When ordered InP0.2As0.4Sb0.4 in No. 12 (shear strain of +2.25% between the [001] and [010] directions) is calculated with DFT (LDA), the near-Fermi-level density of states (DOS, window half-width ≈ 0.2 eV) is 0.530 states/eV per atom.
We ran DFT-PBEsol on Ti2NbSn in Fm-3m and found that its near-Fermi-level density of states (DOS, window half-width ≈ 0.2 eV) is 0.756 states/eV per atom, its average v_F is 3.332 10⁵ m/s, its G_H is 42.76 GPa, its polycrystalline Young's modulus (Hill) is 116.8 GPa, its elastic constant C11 is 185.9 GPa and its elastic constant C12 is 125.1 GPa.
When ScMn2Si2 in I4/mmm is calculated with HISS, the near-Fermi-level density of states (DOS, window half-width ≈ 0.2 eV) is 0.219 states/eV per atom, the spin polarization near the Fermi level is -21.85 % and the highest spin moment of any atom is 4.125 μ_B.
When CrIr7 in No. 225 ((111)-plane biaxial strain: +1.5%) is calculated with DFT (LDA), the near-Fermi-level density of states (DOS, window half-width ≈ 0.2 eV) is 0.908 states/eV per atom, the spin polarization near the Fermi level is 11.46 % and the highest spin moment of any atom is 1.372 μ_B.
When ZrHf2SiC4 in No. 160 (in the ZrNb2SiC4 lattice) is calculated with DFT (r2SCAN), the near-Fermi-level density of states (DOS, window half-width ≈ 0.2 eV) is 0.135 states/eV per atom.
We ran HSE12s on PtTaNbTe6 in No. 8 ((001)-plane biaxial strain: -3%) and found that its near-Fermi-level density of states (DOS, window half-width ≈ 0.2 eV) is 0.176 states/eV per atom.
When SrRuRhAs2 in No. 119 is calculated with DFT-PBEsol, the near-Fermi-level density of states (DOS, window half-width ≈ 0.2 eV) is 0.390 states/eV per atom, the G_H is 41.50 GPa, the polycrystalline Young's modulus (Hill) is 107.6 GPa, the elastic constant C11 is 193.1 GPa, the elastic constant C12 is 81.84 GPa and the elastic constant C13 is 56.65 GPa.
We ran OFR2 on In2N in No. 186 (in the Sc2N lattice) and found that its near-Fermi-level density of states (DOS, window half-width ≈ 0.2 eV) is 0.238 states/eV per atom.
When the (11-20) surface plane of Ta2Nb2CN in No. 156 (slab thickness = 4.7 Å) is calculated with hybrid DFT (HSE06) (remark: doubtful), the near-Fermi-level density of states (DOS, window half-width ≈ 0.2 eV) is 0.523 states/eV per atom.
We ran BLYP on NaZr2SbTe2 in No. 166 and found that its near-Fermi-level density of states (DOS, window half-width ≈ 0.2 eV) is 0.398 states/eV per atom.
When Sc2ZrO in No. 194 is calculated with hybrid DFT (HSE06), the near-Fermi-level density of states (DOS, window half-width ≈ 0.2 eV) is 0.610 states/eV per atom.
We ran hybrid DFT (HSE06) on RbAgAsCl6 in No. 5 (remark: doubtful: the average over energy may be far from the value at the Fermi level itself, and can even change the other way) and found that its near-Fermi-level density of states (DOS, window half-width ≈ 0.2 eV) is 0.523 states/eV per atom.
We ran DFT-PBEsol on Mn5Fe in No. 38 and found that its near-Fermi-level density of states (DOS, window half-width ≈ 0.2 eV) is 1.235 states/eV per atom.
When the (100) surface of Nb8Ni in I4/mmm (19.1 Å film) is calculated with DFT-PBEsol, the near-Fermi-level density of states (DOS, window half-width ≈ 0.2 eV) is 1.074 states/eV per atom.
When TaW3Mo4 in No. 47 ((100)-plane biaxial strain: -1.5%) is calculated with hybrid DFT (HSE06), the near-Fermi-level density of states (DOS, window half-width ≈ 0.2 eV) is 0.407 states/eV per atom and the mean in-plane stress (negative in compression) is -9.315 GPa.
When TiPd3 in No. 139 is calculated with DFT (r2SCAN), the near-Fermi-level density of states (DOS, window half-width ≈ 0.2 eV) is 0.463 states/eV per atom and the average v_F is 3.884 10⁵ m/s.
When BaRuPb2O6 in R-3 (on the lattice of CaRuPb2O6) is calculated with BLYP, the near-Fermi-level density of states (DOS, window half-width ≈ 0.2 eV) is 0.356 states/eV per atom, the spin polarization near the Fermi level is 11.66 % and the highest spin moment of any atom is 1.046 μ_B.
We ran rVV10 on BiTe2 in No. 2 and found that its near-Fermi-level density of states (DOS, window half-width ≈ 0.2 eV) is 0.419 states/eV per atom.
When TaZrN in No. 129 (in the TaMoN lattice) is calculated with BLYP, the near-Fermi-level density of states (DOS, window half-width ≈ 0.2 eV) is 0.659 states/eV per atom.
We ran DFT (r2SCAN) on ordered Mg0.5Zn0.5Lu in No. 123 (in the MgLa2Zn lattice) and found that its near-Fermi-level density of states (DOS, window half-width ≈ 0.2 eV) is 0.734 states/eV per atom, its average v_F is 3.976 10⁵ m/s, its intraband plasma frequency ω_p (isotropic average) is 4.102 eV, its intraband plasma frequency ω_p (E ∥ ab) is 4.174 eV, its c-axis Drude plasma frequency is 3.952 eV and its ⟨ρλ⟩ (orientational average) is 15.20 10⁻¹⁶ Ω m².
When Hf6PdGa2 in No. 189 is calculated with DFT (r2SCAN), the near-Fermi-level density of states (DOS, window half-width ≈ 0.2 eV) is 0.799 states/eV per atom.
We ran DFT-PBEsol on Nb4Sn3 in No. 139 and found that its near-Fermi-level density of states (DOS, window half-width ≈ 0.2 eV) is 0.643 states/eV per atom, its G_H is 75.63 GPa, its polycrystalline Young's modulus (Hill) is 194.0 GPa, its elastic constant C11 is 225.5 GPa, its elastic constant C12 is 115.8 GPa and its elastic constant C13 is 106.0 GPa.
We ran DFT-PBEsol on PdAuSn in No. 107 (in the AgAuSn lattice) and found that its near-Fermi-level density of states (DOS, window half-width ≈ 0.2 eV) is 0.385 states/eV per atom, its intraband plasma frequency ω_p (isotropic average) is 6.925 eV, its intraband plasma frequency ω_p (E ∥ ab) is 7.081 eV, its c-axis Drude plasma frequency is 6.603 eV, its ⟨ρλ⟩ (orientational average) is 9.811 10⁻¹⁶ Ω m² and its basal-plane resistivity scaling figure of merit (ρ_0λ) is 9.277 10⁻¹⁶ Ω m².
We ran DFT (r2SCAN) on ordered Sb0.5As2.5Ga2 in No. 160 and found that its near-Fermi-level density of states (DOS, window half-width ≈ 0.2 eV) is 0.341 states/eV per atom.